Formula, Space group, Method, Direct absorption onset at α = 1 μm⁻¹ [eV], Calculated optical absorption onset relative to E_g [eV], Direct absorption onset at α = 10 μm⁻¹ [eV], Direct contribution to the absorption coefficient at 589 nm [per μm], η_max of an ideal 0.5 μm thick solar cell (direct transitions only) [%]
TlAg2CeBr6, R3, r2SCAN+U shifted to the HSE06 gap, 3.91, 0.39, 5.10, 0.00, 0.5
LaOF, Pnma, r2SCAN shifted to the HSE06 gap, 6.56, 0.06, 6.63, 0.00, 0.0
BNH3F3, Pbca, r2SCAN+rVV10 shifted to the HSE06 gap, 10.19, 0.10, 11.12, 0.00, 0.0
C3H2K2O5, P21/c, r2SCAN+rVV10 shifted to the HSE06 gap, 6.69, 0.05, 7.20, 0.00, 0.0
MgZrMoO6, P42nm, r2SCAN shifted to the HSE06 gap, 3.48, 0.45, 3.62, 0.00, 1.5
Gd2Zr2O7, C2/m, r2SCAN shifted to the HSE06 gap, 6.21, 0.43, 6.44, 0.00, 0.0
Pb5I2F8, R3m, r2SCAN+rVV10 shifted to the HSE06 gap, 4.52, 0.79, 4.58, 0.00, 0.0
Cd2Br3F, C2/m, r2SCAN+rVV10 shifted to the HSE06 gap, 4.37, 0.32, 5.15, 0.00, 0.0